DFT results

| Formula | Symmetry | Theory | Result |
|---|---|---|---|
| LiGaTaP3 | Ama2 | DFT-r2SCAN | conventional cell volume 394.4 Å³; number of formula units Z 4 |
| MgHgZn2Se4 | P-4m2 | PBEsol+D3(BJ) | conventional cell volume 192.9 Å³; number of formula units Z 1 |
| Cs3SO4F | P-43m | DFT (LDA) | conventional cell volume 191.1 Å³; number of formula units Z 1 |
| WZrTa2Ge2 | I4mm | PET-MAD-S 1.6 (machine-learned potential) | conventional cell volume (12 atoms) 208.6 Å³; volume per atom 17.38 Å³ |
| BaCaAu2 | P4/mmm | PET-OMat-S (machine-learned potential) | conventional cell volume 113.6 Å³; number of formula units Z 1 |
| Be2Br3Cl | Cm | PET-OMat-S+D3(BJ) (machine-learned potential) | conventional cell volume 304.8 Å³; number of formula units Z 2; volume per atom 25.40 Å³ |
| GaBNP | P3m1 | DFT-HSE06 | conventional cell volume (8 atoms) 96.26 Å³; volume per atom 12.03 Å³ |
| Ir2RhAl3 | Cmmm | MACE-MPA-0 (machine-learned potential) | conventional cell volume 163.2 Å³; number of formula units Z 2; volume per atom 13.60 Å³ |
| NH3BH3 | Pmn21 | r2SCAN+rVV10 | conventional cell volume (Z = 2) 121.8 Å³ |
| WTiSe2Te2 | P-6m2 | rev-vdW-DF2 | conventional cell volume 141.7 Å³; number of atoms in the cell 6 |
| Bi4As2Te3 | P-3m1 | r2SCAN+D4 | conventional cell volume (Z = 1) 286.0 Å³ |
| hexagonal YPdAl | P-62m | DFT-PBEsol | conventional cell volume 174.3 Å³; number of atoms in the cell 9 |
| Ge2Te3 | R-3m | r2SCAN+rVV10 | conventional cell volume (hexagonal axes) 413.6 Å³; number of atoms in the cell 15 |
| Sc5Zr3N8 | R-3m | DFT-r2SCAN | conventional cell volume (hexagonal axes, 48 atoms) 557.8 Å³ |
| ScTeSe | Cmcm | MACE-MPA-0 (machine-learned potential) | conventional cell volume 326.3 Å³; number of atoms in the cell 12; volume per atom 27.19 Å³ |
| VCo2Pb | Fm-3m | DFT-PBEsol | conventional cell volume 220.2 Å³; number of atoms in the cell 16 |
| Co2CuIn2 | I4/mmm | DFT-PBEsol | conventional cell volume 146.0 Å³; number of formula units Z 2 |
| ScZn2Ge2 | Cmcm | DFT-r2SCAN | conventional cell volume 330.4 Å³; number of atoms in the cell 20 |
| Ca2HfVSb4 | P2/m | DFT-HSE06 | conventional cell volume (Z = 1) 217.7 Å³ |
| SrS2O6 | R3 | SevenNet-0+D3(BJ) (machine-learned potential) | conventional cell volume (hexagonal axes, Z = 3) 474.3 Å³ |
| AgCuHgGeS4 | I-4 | DFT-HSE06 | conventional cell volume 346.4 Å³; number of formula units Z 2 |
| RbTlS | P3m1 | DFT-HSE06 | conventional cell volume 105.6 Å³; number of formula units Z 1 |
| NaLi5Te2F2 | I4/mmm | DFT-PBEsol | conventional cell volume 311.2 Å³; number of formula units Z 2 |
| Ba2Au | Fm-3m | DFT (LDA) | conventional cell volume 458.4 Å³; number of formula units Z 4; volume per atom 38.20 Å³ |